DFT results

Ag2InGaO4 (space group P-3m1), Sr on Ag's site, in equilibrium with the phases into which the crystal would decompose; r²SCAN with HSE06 band edges; formation energy at the VBM for charge state +1 1.05 eV; formation energy at the VBM for charge state 0 2.76 eV
barium indium tantalate (Ba₂InTaO₆) (space group Fm-3m), Ba vacancy (V_Ba), at the chemical potential limit most favorable to the defect; r²SCAN with HSE06 band edges (remark: further charges may be stable); formation energy at the VBM for charge state +2 3.81 eV; formation energy at the VBM for charge state 0 4.56 eV; formation energy at the VBM for charge state -1 4.75 eV; formation energy at the VBM for charge state -2 5.54 eV
LN-type zinc metastannate, Zn on the Sn site (Zn_Sn), at the chemical potential limit most favorable to the defect; r²SCAN with HSE06 band edges (remark: further charges may be stable); formation energy at the VBM for charge state -1 4.71 eV; formation energy at the VBM for charge state -2 6.32 eV
ZnLaPO (space group P4/nmm), H at an interstitial site (Hᵢ), at the chemical potential limit most favorable to the defect; r²SCAN with HSE06 band edges; formation energy at the VBM for charge state +1 0.65 eV; formation energy at the VBM for charge state -1 3.23 eV